First-principles data

Sc2AgAl3 in Fmmm by r2SCAN meta-GGA => mean Bader charge (Sc) 1.42 e, mean Bader charge (Ag) -1.90 e, mean Bader charge (Al) -0.31 e
RuRhIn2 in No. 123 by r2SCAN meta-GGA => mean Bader charge (Ru) -0.60 e, mean Bader charge (Rh) -0.69 e, mean Bader charge (In) 0.64 e
NaAgCuF6 in P42nm by r2SCAN+U => mean Bader charge (Na) 0.91 e, mean Bader charge (Ag) 1.35 e, mean Bader charge (Cu) 1.74 e, mean Bader charge (F) -0.67 e
Sr2VWO6 in C2/m by r2SCAN+U => mean Bader charge (Sr) 1.63 e, mean Bader charge (V) 1.95 e, mean Bader charge (W) 2.84 e, mean Bader charge (O) -1.34 e
Mg2IrPt in P4/mmm by r2SCAN meta-GGA => mean Bader charge (Mg) 1.62 e, mean Bader charge (Ir) -1.67 e, mean Bader charge (Pt) -1.58 e
Li4AsF in No. 36 by r2SCAN meta-GGA => mean Bader charge (Li) 0.87 e, mean Bader charge (As) -2.50 e, mean Bader charge (F) -1.00 e
SrMg2Ga4 in Immm by r2SCAN meta-GGA => mean Bader charge (Sr) 1.34 e, mean Bader charge (Mg) 1.47 e, mean Bader charge (Ga) -1.07 e
Cs2Li2SiTe4 in No. 2 by r2SCAN+rVV10 => mean Bader charge (Cs) 0.78 e, mean Bader charge (Li) 0.87 e, mean Bader charge (Si) 0.93 e, mean Bader charge (Te) -1.06 e
BaZn2(AsO4)2 in No. 14 by r2SCAN meta-GGA => mean Bader charge (Ba) 1.71 e, mean Bader charge (Zn) 1.38 e, mean Bader charge (As) 2.83 e, mean Bader charge (O) -1.27 e
Ti4N3S in P63/mmc by r2SCAN meta-GGA => mean Bader charge (Ti) 1.72 e, mean Bader charge (N) -1.85 e, mean Bader charge (S) -1.33 e
Zn2Ga3Al4 in No. 12 by r2SCAN meta-GGA => mean Bader charge (Zn) -0.21 e, mean Bader charge (Ga) -0.53 e, mean Bader charge (Al) 0.50 e
Ta3IrN in Cmcm by r2SCAN meta-GGA => mean Bader charge (Ta) 1.30 e, mean Bader charge (Ir) -1.99 e, mean Bader charge (N) -1.91 e
Tl3Mn2I8 in No. 12 by r2SCAN+U+rVV10 => mean Bader charge (Tl) 0.62 e, mean Bader charge (Mn) 1.17 e, mean Bader charge (I) -0.53 e
ZrMn6Si6 in No. 191 by r2SCAN meta-GGA => mean Bader charge (Zr) 1.61 e, mean Bader charge (Mn) 0.14 e, mean Bader charge (Si) -0.41 e
BaRhSi3 in No. 107 by r2SCAN meta-GGA => mean Bader charge (Ba) 1.19 e, mean Bader charge (Rh) -1.12 e, mean Bader charge (Si) -0.02 e
C7H6N4O4 in P-1 by r2SCAN+rVV10 => mean Bader charge (C) 0.17 e, mean Bader charge (H) 0.25 e, mean Bader charge (O) -0.50 e, mean Bader charge (N) -0.17 e
CsPrS2 in No. 166 by r2SCAN+rVV10 => mean Bader charge (Cs) 0.79 e, mean Bader charge (Pr) 1.97 e, mean Bader charge (S) -1.38 e
Pd3Ga in No. 140 by r2SCAN meta-GGA => mean Bader charge (Pd) -0.24 e, mean Bader charge (Ga) 0.72 e
La2GaSn in No. 38 by r2SCAN meta-GGA => mean Bader charge (La) 1.29 e, mean Bader charge (Ga) -1.17 e, mean Bader charge (Sn) -1.41 e
Sr8Rh3TiO16 in No. 121 by r2SCAN meta-GGA => mean Bader charge (Sr) 1.60 e, mean Bader charge (Rh) 1.60 e, mean Bader charge (Ti) 2.30 e, mean Bader charge (O) -1.24 e
RuIrCu in No. 129 by r2SCAN meta-GGA => mean Bader charge (Ru) 0.15 e, mean Bader charge (Ir) -0.29 e, mean Bader charge (Cu) 0.14 e
Ni3Pt3Ga2 in No. 47 by r2SCAN meta-GGA => mean Bader charge (Ni) 0.17 e, mean Bader charge (Pt) -0.70 e, mean Bader charge (Ga) 0.80 e
La2CoRu in No. 11 by r2SCAN meta-GGA => mean Bader charge (La) 1.17 e, mean Bader charge (Co) -0.83 e, mean Bader charge (Ru) -1.50 e
KLiPuCl5 in C2/c by r2SCAN+U => mean Bader charge (K) 0.89 e, mean Bader charge (Li) 0.91 e, mean Bader charge (Pu) 2.08 e, mean Bader charge (Cl) -0.77 e